With r2SCAN, we obtain for Hf2TiInB (P4/mmm) an electric field gradient V_zz at Hf of -58.6 ×10²¹ V/m², a (V_xx − V_yy)/V_zz at the Hf site of 0.02, a magnitude of C_Q(Hf) of 4776 MHz, a highest zero-field quadrupole resonance frequency of the Hf nuclei of 1023 MHz, an electric field gradient V_zz at Ti of -12.7 ×10²¹ V/m² and a (V_xx − V_yy)/V_zz at the Ti site of 0.00.
With r2SCAN, we obtain for Co2Ge3 (#15) a magnetic moment of 0.00 μB/atom.
Calculations on UPd2Si2 (I4/mmm) with r2SCAN yield a mean Bader effective charge Q_B of U of 1.61 e, a mean Bader effective charge Q_B of Pd of -0.71 e and a mean Bader effective charge Q_B of Si of -0.09 e.
Calculations on Si_Ga in GaCu2BS4 (#82) with r2SCAN with HSE06 band edges yield a zero-phonon line for hole capture in charge state -1 of 2.01 eV, a Franck–Condon shift for hole capture at charge -1 of 0.55 eV, a luminescence peak if a centre of charge -1 captures a hole radiatively of 1.46 eV and a full width at half maximum of the emission band at 300 K for hole capture at charge -1 of 0.42 eV.
Calculations on CrNaCs2Cl6 (#225) with r2SCAN+U+rVV10 yield an elastic constant C11 of 52.5 GPa, an elastic constant C12 of 14.8 GPa and an elastic constant C44 of 15.5 GPa.
Calculations on FeVSe2 (P-4m2) with r2SCAN+rVV10 yield a dip position in the reflection spectrum of 640 nm and a reflectivity at the dip of 30 %.
Calculations on C2H6AuO2PS2 (#2) with r2SCAN+rVV10 yield an E_above_hull of 133 meV atom⁻¹, an atomization energy per atom of 3.96 eV atom⁻¹, a D_calc of 3.30 g/cm3 and a heat of formation with spin-orbit effects included of -0.479 eV atom⁻¹.
With M08-SO, we obtain for In3AlN2PAs (#1) (-1% uniaxial strain along [001]) a calculated band-gap energy of 2.84 eV.
With r2SCAN+rVV10, we obtain for ZrY2Cs2Se6 (#12) a calculated band-gap energy of 1.75 eV.
With r2SCAN shifted to the HSE06 gap, we obtain for Mg6PdO8 (Fm-3m) a threshold energy for direct absorption of 10 per micrometer of 4.68 eV, a 589 nm absorption coefficient due to k-conserving transitions of 0.00 per μm and a η_max of an ideal 0.5 μm thick solar cell (direct transitions only) of 0.0 %.
With r2SCAN, we obtain for YZr2 (Cmcm) a reflectance at 450 nm of 57 %, a reflectance at 550 nm of 60 %, a reflectance at 633 nm of 60 % and a reflectance at 650 nm of 59 %.
Calculations on V_Hf in Hf3SiO8 (#121) (site 4d at 0 0.5 0.25, in the growth that favours it most) with r2SCAN with HSE06 band edges (remark: further charges may be stable) yield a formation energy with the Fermi level at midgap of 1.51 eV.
Calculations on CaAgSeBr (R-3m) with r2SCAN+rVV10 yield an electric field gradient V_zz at Se of 5.41 ×10²¹ V/m², a (V_xx − V_yy)/V_zz at the Se site of 0.00, an electric field gradient V_zz at Br of -3.06 ×10²¹ V/m², a (V_xx − V_yy)/V_zz at the Br site of 0.00, a magnitude of C_Q(Br) of 22.9 MHz and a highest zero-field quadrupole resonance frequency of the Br nuclei of 11.4 MHz.
With r2SCAN+rVV10, we obtain for YLaSb (#139) an interband imaginary permittivity ε″ at 0.5 eV of 54, an interband imaginary permittivity ε″ at 0.75 eV of 26, an interband imaginary permittivity ε″ at 1 eV of 24, an interband imaginary permittivity ε″ at 1.25 eV of 17, an interband imaginary permittivity ε″ at 1.5 eV of 13 and an interband imaginary permittivity ε″ at 2 eV of 12.
With EAM (force field), we obtain for Pd6TaMg (#123) an elastic modulus C11 of 127.9 GPa, an elastic modulus C12 of 138.7 GPa, an elastic modulus C13 of 125.6 GPa, an elastic modulus C33 of 143.9 GPa and an elastic modulus C44 of 49.44 GPa.
With PET-MAD-S 1.6 (machine-learned potential), we obtain for Zn8SO7 (#156) an E_mix (ref. ZnO and ZnS, both P63mc) of 50.83 meV atom⁻¹.
With r2SCAN+rVV10, we obtain for Na5FrP2 (#71) an energy separation between the two highest valence bands of 0.00 eV.
With r2SCAN+rVV10, we obtain for MnBaSe2 (#14) (at 300 K) a κ_L of 1.8 W/m·K, a lattice thermal conductivity κ_l in the absence of isotopic disorder of 1.8 W/m·K, a lattice thermal conductivity at a crystallite size of 100 nm of 1.3 W/m·K, a lattice thermal diffusivity of 1.3 mm²/s, a volumetric heat capacity at constant volume of 1.38 MJ/(m³ K) and a heat-capacity-weighted relative anharmonic linewidth (% of phonon frequency) of 2.0.
With Boltzmann equation in the hybrid HSE06, we obtain for SnIn2ZnO6 (#146) a κ_C/(κ_P + κ_C) at 300 K (phonon BTE, HSE06) of 5.16 %, a ratio of the largest to the smallest principal lattice thermal conductivity at 300 K calculated with the HSE06 hybrid functional of 1.09, a phonon thermal conductivity κ_ph at 300 K in the direction of poorest heat conduction, calculated with HSE06 of 5.94 W/m·K, a mean phonon Γ/ω (HSE06, 300 K) of 2.2 % and a direction-averaged lattice thermal conductivity κ_lat at 300 K from the HSE06 phonon BTE of 6.31 W/m·K.
With r2SCAN, we obtain for Mn2VTiAs4 (#10) a calculated band-gap energy of 0.00 eV.
Calculations on Er on Ag's site in Ag2Mo2O7 (P-1) (site 2i at 0.23 0.73 0.54) with HSE06 (remark: further charges may be stable; 4f levels left out) yield a (+2/+1) charge transition level above the VBM of 2.12 eV and a (+2/+1) charge transition level below the CBM of 0.96 eV.
Calculations on HfFeNS2 (#139) with r2SCAN+rVV10 yield a magnetic moment of 0.00 μB/atom.
Calculations on Rb2HOCl (#11) with LDA yield a CBM effective mass of 0.41 m_0.
Calculations on C10H14Br2Ru (P-1) with r2SCAN+rVV10 yield an electric field gradient V_zz at Ru of 9.31 ×10²¹ V/m², a (V_xx − V_yy)/V_zz at the Ru site of 0.63, a magnitude of C_Q(Ru) of 104 MHz and a highest zero-field quadrupole resonance frequency of the Ru nuclei of 29.1 MHz.